Calculated properties

## CsHgZn3As3 (space group Pmm2)
OFR2 results
cell volume V: 190.8 Å³
number of atoms in the cell: 8

## Ca2Al2O5 (space group Ima2)
rigid-ion Morse (force field) results
volume of the conventional unit cell (Z = 4): 404.0 Å³

## MnPd3Ge2 (space group Pnma)
r2SCAN results
unit cell volume (Z = 4): 361.2 Å³

## CsCl-type LiHg (space group Pm-3m)
PBE results
cell volume V (2 atoms): 34.49 Å³

## CdSn3O4 (space group Amm2)
r2SCAN+rVV10 results
volume of the unit cell: 268.1 Å³
number of atoms in the cell: 16
volume per atom: 16.76 Å³

## CaAg2S2 (space group P-3m1)
SevenNet-l3i5 (machine-learned potential) results
unit cell volume (Z = 1): 105.9 Å³
volume per atom: 21.17 Å³

## L12 Pt3Sn (space group Pm-3m)
HSE06 results
volume of the unit cell: 64.68 Å³
number of atoms in the cell: 4
volume per atom: 16.17 Å³

## Al7As2Sb5 (space group R3m)
PBEsol results
unit cell volume (hexagonal axes): 1147 Å³
number of formula units Z: 3

## SnVTe4 (space group P-6m2)
rVV10 results
volume of the conventional unit cell (Z = 1): 178.9 Å³

## Na2OsF7 (space group P-3)
r2SCAN results
unit-cell volume (Z = 8): 1286 Å³

## K3SbTe4 (space group I-43m)
r2SCAN+rVV10 results
cell volume V: 601.0 Å³
number of formula units Z: 2
volume per atom: 37.56 Å³

## CdMg3ZnS2Te3 (space group Cm)
MACE-MPA-0 (machine-learned potential) results
unit cell volume: 586.7 Å³
number of formula units Z: 2
volume per atom: 29.33 Å³

## zinc-blende ZnSe (space group F-43m)
Stillinger-Weber (force field) results
unit cell volume: 182.2 Å³
number of formula units Z: 4
volume per atom: 22.77 Å³

## NbO2I (space group Pnma)
r2SCAN+D4 results
cell volume V: 313.1 Å³
number of atoms in the cell: 16
volume per atom: 19.57 Å³

## FeIr3 (space group Pm-3m)
r2SCAN results
conventional cell volume: 55.61 Å³
number of formula units Z: 1

## ScCoPtGa (space group F-43m)
PBEsol results
cell volume (16 atoms): 231.1 Å³